Calculated properties

InCrF₃ (space group #2); r2SCAN+U+rVV10; elastic tensor component C45 4.9 GPa; elastic tensor component C46 -4.9 GPa; elastic tensor component C56 2.5 GPa
Ba₃Zn₂In₉ (space group #71); r²SCAN; elastic tensor component C11 67.4 GPa; elastic tensor component C12 34.6 GPa; elastic tensor component C13 19.9 GPa; elastic tensor component C22 53.9 GPa; elastic tensor component C23 26.5 GPa; elastic tensor component C33 61.1 GPa
KLiSi₂O₅ (space group #4); r²SCAN; elastic tensor component C46 2.6 GPa
La₂CoIn₈ (space group #123); r²SCAN; elastic tensor component C11 103 GPa; elastic tensor component C12 32.9 GPa; elastic tensor component C13 37.5 GPa; elastic tensor component C33 110 GPa; elastic tensor component C44 31.7 GPa; elastic tensor component C66 42.5 GPa
MnCr₂RuO₈ (space group #65); r2SCAN+U; elastic tensor component C44 134 GPa; elastic tensor component C55 124 GPa; elastic tensor component C66 37.4 GPa
BaPdCl₄ (space group #60); r2SCAN+rVV10; elastic tensor component C11 44.1 GPa; elastic tensor component C12 18.0 GPa; elastic tensor component C13 24.1 GPa; elastic tensor component C22 60.6 GPa; elastic tensor component C23 20.0 GPa; elastic tensor component C33 37.4 GPa
LaY₂Pd₂ (space group #127); r²SCAN (remark: elastically unstable); elastic tensor component C11 56.0 GPa; elastic tensor component C12 98.8 GPa; elastic tensor component C13 58.8 GPa; elastic tensor component C33 75.1 GPa; elastic tensor component C44 19.0 GPa; elastic tensor component C66 6.5 GPa
Ba₆IrPdAg₂ (space group #146); r²SCAN; elastic tensor component C15 -0.5 GPa